Computed values

Crystal  Space group  Method  Result
Ba₂Mg₂Au₂Si₃Ge  C2  PET-MAD-S 1.6 (machine-learned potential)  unit cell volume (20 atoms) 445.3 Å³; volume per atom 22.26 Å³
NaAc₂OsSe₆  Fm-3m  MS1  unit-cell volume 1017 Å³; number of atoms in the cell 40; volume per atom 25.43 Å³
A-type Y₂O₃  -  PET-OMAD-S (machine-learned potential)  unit cell volume 66.17 Å³; number of atoms in the cell 5
SrW₂O₆  C2/m  r2SCAN+U  unit cell volume 259.0 Å³; number of formula units Z 2
Ba₃FeRuO₈  R3m  GGA-PBEsol  unit cell volume (hexagonal axes, 39 atoms) 607.8 Å³
KRbS  P63/mmc  DFT-LDA  cell volume V (6 atoms) 169.0 Å³
LiGe₂N₃  Cmc2₁  GGA-PBEsol  cell volume V 265.9 Å³; number of formula units Z 4
Ba₂PdSi  R3m  r2SCAN+rVV10  unit-cell volume (hexagonal axes, 12 atoms) 446.8 Å³
Ca2CoNi3P4  P-4m2  GGA-PBEsol  volume of the unit cell 139.3 Å³; number of atoms in the cell 10
BaAg₃F₆  Cmmm  r²SCAN  unit-cell volume (20 atoms) 362.8 Å³
KIr₂Sb₂  I4/mmm  r2SCAN+rVV10  unit-cell volume 247.1 Å³; number of atoms in the cell 10
Rb₂TbSbTe₄  P2/m  r2SCAN+rVV10  volume of the conventional unit cell (8 atoms) 295.7 Å³
PbZnSeTe  P3m1  GGA-PBEsol  unit cell volume 126.0 Å³; number of formula units Z 1
Mn₂GeC  P6₃/mmc  r²SCAN  cell volume V 89.76 Å³; number of formula units Z 2
C₅H₇S₂Br  P-1  r2SCAN+D4  unit cell volume 363.3 Å³; number of formula units Z 2
ScInTe3  Cmc21  MACE-MPA-0+D3(BJ) (machine-learned potential)  cell volume V 642.4 Å³; number of atoms in the cell 20; volume per atom 32.12 Å³